Computed values

compound & space group & theory & electron mass 2° off the [101] direction [m_0] & electron mass 2° off the [011] direction [m_0] & electron mass 3° off the [110] direction [m_0] \\
\hline
Ag$_2$SrGeSeS$_3$ & P1 & DFT (r2SCAN) & 0.19 & 0.27 & 0.43 \\